Computed values

Compound, Symmetry, Functional, Onset of direct absorption at 1 per μm [eV], Computed onset above band gap [eV], Onset of direct absorption at 10 per μm [eV], Direct absorption at 589 nm [per μm], Efficiency of an ideal solar cell 0.5 μm thick by direct absorption [%]
triclinic ScKHBP2O9, No. 2, r2SCAN shifted to the HSE06 gap, 7.23, 0.12, 7.34, 0.00, 0.0
monoclinic RuGd2NaO6, No. 14, r2SCAN shifted to the HSE06 gap, 2.86, 0.11, 3.21, 0.00, 6.0